Calculated properties

We ran r²SCAN on LaInN2 (R-3m, #166) (temperature: 300) and found that its c-axis lattice thermal conductivity at 300 K from the Boltzmann transport equation with r2SCAN is 4.12 W/m·K.